[r²SCAN] CoTi6N4 (Cmcm, no. 63): principal EFG component Vzz at the Co site = 6.51 ×10²¹ V/m², EFG asymmetry parameter η at the Co site = 0.68, magnitude of e²qQ/h at the Co site = 66.1 MHz, max. NQR freq. (Co) = 13.5 MHz
[r²SCAN] YVSn (P4/nmm, no. 129): ΔEf = -0.46 eV/atom